Simulation summary

1. BaNpVO6 (space group P312): r2SCAN DOS effective mass md* of the conduction band 4.7 m0, effective conduction band density of states (300 K) 2.6e+20 cm⁻³, energy separation to the next conduction band of the same spin 0.01 eV, energy offset to the CBM of the other spin channel 0.52 eV, mh* 2.5 m0, hole DOS mass mdh 1.6 m0
2. triclinic AgPd(IO3)3 (space group P-1): vdW-DF3-opt2 length of lattice vector a 7.205 Å, lattice constant b 7.986 Å, c-axis lattice parameter 8.490 Å, interaxial angle alpha 63.46 °, lattice angle β 76.54 °, unit-cell parameter γ 82.72 °